DFT results

## tetragonal AlCo₂FeC [P4/mmm]
PBEsol+SOC results
remark: other calculations of this phase find no net moment
total magnetic moment: 1.03 μB per formula unit

## tetragonal Pd₂Lu [I4/mmm]
r2SCAN meta-GGA results
total magnetic moment: 0.00 μB per formula unit

## ZrTaNbMoS8 [Pmm2]
DFT (PBEsol) results
remark: doubtful: a missing or small moment may come from starting with too little spin, or none
total magnetic moment: 0.00 μB per formula unit

## rhombohedral WCu₆O₆F₆ [R3̄]
r2SCAN meta-GGA results
total magnetic moment: 0.00 μB per formula unit

## tetragonal Fe₃YPb₂O₈ [P4/mmm]
DFT (PBEsol) results
remark: another spin order may be lower
total magnetic moment: 10.56 μB per formula unit

## L12 Pb₃La [Pm3̄m]
BEEF-vdW results
total magnetic moment: 0.00 μB per formula unit

## rhombohedral Al₃CoV₄Ti₂ [R3̄m]
DFT (PBEsol) results
total magnetic moment: 0.00 μB per formula unit

## orthorhombic PdK₂Rb₂Te₂Cl₂ [Cmmm]
r2SCAN+rVV10 results
total magnetic moment: 0.00 μB per formula unit

## RaFeF5 [P21]
r2SCAN+U results
total magnetic moment: 0.00 μB per formula unit

## cubic Mn₁₂Y₁₁C₁₈ [I4̄3m]
r2SCAN meta-GGA results
total magnetic moment: 3.06 μB per formula unit

## cubic BaTe [Pm3̄m]
r2SCAN meta-GGA results
total magnetic moment: 0.00 μB per formula unit

## hexagonal VCsCl₃ [P6₃/mmc]
r2SCAN+U+rVV10 results
total magnetic moment: 0.00 μB per formula unit

## CrRu2Pt6 [C2/m]
DFT-LDA results
remark: not the ground state
total magnetic moment: 0.71 μB per formula unit

## cubic ScCuCs₂Cl₆ [Fm3̄m]
HSE06 hybrid DFT results
total magnetic moment: 0.00 μB per formula unit

## CoNi2In2 [P3m1]
WC results
remark: another spin order may be lower
total magnetic moment: 1.32 μB per formula unit

## tetragonal BaSi₂ [I4₁/amd]
r2SCAN meta-GGA results
total magnetic moment: 0.00 μB per formula unit

## orthorhombic UAuRbTeSe₂ [Cmcm]
r2SCAN+rVV10 results
total magnetic moment: 0.00 μB per formula unit

## NaZnNb3O9 [P3c1]
r2SCAN meta-GGA results
total magnetic moment: 0.00 μB per formula unit

## trigonal CrLiAsI [P3m1]
DFT (PBE) results
remark: another spin order may be lower
total magnetic moment: 3.0 μB per formula unit

## cubic ZnMg₃Te₄ [P4̄3m]
BEEF-vdW results
total magnetic moment: 0.00 μB per formula unit

## Ni3Co4Pt3 [P3m1]
vdW-DF2 results
remark: another spin order may be lower
total magnetic moment: 10.01 μB per formula unit

## triclinic HgCa₂LiF₈ [P1̄]
r2SCAN meta-GGA results
total magnetic moment: 1.00 μB per formula unit

## Sc2Hf5NbN8 [I4/mmm]
r2SCAN meta-GGA results
total magnetic moment: 0.00 μB per formula unit

## monoclinic Bi₂Rh [P2₁/c]
r2SCAN meta-GGA results
total magnetic moment: 0.00 μB per formula unit

## hexagonal CoY [P6₃/mmc]
rev-vdW-DF2+SOC results
remark: other calculations of this phase find no net moment
total magnetic moment: 0.56 μB per formula unit

## hexagonal AlW₄C₅ [P6₃/mmc]
DFT (PBE) results
total magnetic moment: 0.00 μB per formula unit

## tetragonal Ti₂ZnCaO₆ [P4₂mc]
r2SCAN meta-GGA results
total magnetic moment: 0.00 μB per formula unit

## orthorhombic ZnF₂ [Pbcn]
r2SCAN meta-GGA results
total magnetic moment: 0.00 μB per formula unit

## hexagonal TaMnSe₂Te₂ [P6̄m2]
rVV10 results
remark: not the ground state
total magnetic moment: 2.71 μB per formula unit

## tetragonal In₅FeYb [P4/mmm]
DFT (PBEsol) results
remark: not the ground state; 4f moments left out
total magnetic moment: 1.48 μB per formula unit

## monoclinic Ni₃TeO₆ [Cc]
r2SCAN+U results
total magnetic moment: 2.0 μB per formula unit

## KAlS2 [I-42d]
r2SCAN+rVV10 results
total magnetic moment: 0.00 μB per formula unit